With DFT-PBEsol, we obtain for Ba<sub>2</sub>BiNa<sub>2</sub>Sb (P-4m2) a minimum optical phonon frequency ω<sub>min</sub> at the Γ point (imaginary modes negative) of 26.76 cm^-1.
With DFT-r2SCAN, we obtain for KO<sub>4</sub>PrTi (P4/nmm) (remark: 4f levels left out) an E<sub>hull</sub> of 0.0 meV/atom and a density ρ of 4.94 g/cc.